r2SCAN+U predicts that Cs2TlMoF6 (Fm-3m, cubic) has a modulus of rigidity of 13.3 GPa, a Young's modulus E of 35.9 GPa, a transverse contraction ratio of 0.35, a ρ_calc of 5.40 g/cm^3, a hydrostatic bulk modulus of 38.6 GPa and a universal anisotropy of 2.5. Experiment gives it a density of 5.32 g/cm³ (elpasolite, powder).